Computed values

At the r2SCAN shifted to the HSE06 gap level, SnBeAsP (Cc, no. 9) shows an index of refraction at 589 nm for light polarized 12° from the c-axis of 3.55, a refractive index n_b at 589 nm of 3.84 and an index of refraction at 589 nm along a principal axis tilted 23° from a of 3.88.
According to r2SCAN+rVV10 shifted to the HSE06 gap, C13H12F3IN2 (P-1, no. 2) has a refractive index n at 29° from [010] (λ = 589 nm) of 1.63, an index of refraction at 589 nm for light polarized 52° from the c-axis of 1.78 and an index of refraction at 589 nm along a principal axis tilted 31° from a of 2.07.
At the r2SCAN shifted to the HSE06 gap level, TcBi6O12 (P-1, no. 2) shows an index of refraction at 589 nm along a principal axis tilted 32° from a of 2.60, an index of refraction at 589 nm for light polarized 50° from the c-axis of 2.96 and an index of refraction at 589 nm for light polarized 41° from the c-axis of 3.01.
According to r2SCAN shifted to the HSE06 gap, RuSr3NaO6 (R-3c, no. 167) has a refractive index for 589 nm light polarised normal to the c axis of 2.22 and a n (E ∥ c, λ = 589 nm) of 2.21.
At the r2SCAN+U shifted to the HSE06 gap level, Mn4CaO8 (C2/m, no. 12) shows an index of refraction at 589 nm for light polarized 53° from the c-axis of 1.94, an index of refraction at 589 nm along a principal axis tilted 13° from a of 2.22 and a refractive index n_b at 589 nm of 2.31.
At the r2SCAN shifted to the HSE06 gap level, BaAlPaO5 (C2/c) shows an index of refraction at 589 nm along a principal axis tilted 16° from a of 1.83, a refractive index n_b at 589 nm of 1.86 and an index of refraction at 589 nm for light polarized 39° from the c-axis of 1.87.
At the r2SCAN+rVV10 shifted to the HSE06 gap level, SnZnBa2S5 (Cmc2_1, no. 36) shows a RI at 589 nm (along a) of 2.63, a refractive index n_b at 589 nm of 2.59 and a n (E ∥ c, λ = 589 nm) of 2.51.
According to r2SCAN+rVV10 shifted to the HSE06 gap, InSbSe (Cm, no. 8) has an index of refraction at 589 nm for light polarized 42° from the c-axis of 3.89, an index of refraction at 589 nm along a principal axis tilted 17° from a of 4.48 and a refractive index n_b at 589 nm of 4.41.
According to r2SCAN shifted to the HSE06 gap, K3Cm(PO4)2 (P21/m) has an index of refraction at 589 nm along a principal axis tilted 20° from a of 1.64, a refractive index n_b at 589 nm of 1.64 and an index of refraction at 589 nm for light polarized 20° from the c-axis of 1.65.
At the r2SCAN shifted to the HSE06 gap level, RhSi3P2 (P1, no. 1) shows an index of refraction at 589 nm for light polarized 26° from the c-axis of 4.30, an index of refraction at 589 nm along a principal axis tilted 20° from a of 4.57 and a refractive index n at 20° from [010] (λ = 589 nm) of 4.90.
At the r2SCAN shifted to the HSE06 gap level, ScP5 (P2_1/m, no. 11) shows a n (E ∥ c, λ = 589 nm) of 3.94, a refractive index n_b at 589 nm of 4.17 and a refractive index n at 589 nm for polarisation normal to (100) of 4.60.
According to r2SCAN+rVV10 shifted to the HSE06 gap, LaBaLiSe3 (Cmcm, no. 63) has a RI at 589 nm (along a) of 2.58, a refractive index n_b at 589 nm of 2.48 and a n (E ∥ c, λ = 589 nm) of 2.51.
At the r2SCAN+rVV10 shifted to the HSE06 gap level, PtLi2I6 (R-3, no. 148) shows a refractive index for 589 nm light polarised normal to the c axis of 3.69 and a n (E ∥ c, λ = 589 nm) of 3.78.
At the r2SCAN+U shifted to the HSE06 gap level, Au2CoF8 (P2_1/c, no. 14) shows a refractive index n_b at 589 nm of 1.63, an index of refraction at 589 nm along a principal axis tilted 43° from a of 1.92 and an index of refraction at 589 nm for light polarized 23° from the c-axis of 1.97.
According to r2SCAN shifted to the HSE06 gap, ZnCdSrO3 (P2_1/m, no. 11) has an index of refraction at 589 nm for light polarized 47° from the c-axis of 2.09, a refractive index n_b at 589 nm of 2.09 and an index of refraction at 589 nm along a principal axis tilted 42° from a of 2.11.
At the r2SCAN+U shifted to the HSE06 gap level, Mo2TbCaO8 (I-4, no. 82) shows a refractive index for 589 nm light polarised normal to the c axis of 2.16 and a n (E ∥ c, λ = 589 nm) of 1.99.